Simulation summary

With r2SCAN+rVV10, we obtain for Fdd2 Ba3P4(010) on P63/mmc MoTe2(0001) an ideal work of separation (W_sep) of 0.426 J/m², a shortest distance across the interface of 3.47 angstrom and an interface dipole (ID) of -1.31 eV.

Calculations on YIn5Bi2O14 (space group C2/m) with HSE06 yield a theoretical Eg of 1.69 eV.

Calculations on LaMn2Ir3 (space group P6/mmm) with r2SCAN with spin–orbit coupling yield a spin-only saturation magnetization μ₀M_s of 0.78 T.

With r2SCAN, we obtain for Ca2Pd2Hg (space group Immm) an imaginary dielectric function ε2 (interband only) at 3 eV of 6.7 and an imaginary dielectric function ε2 (interband only) at 5 eV of 4.4.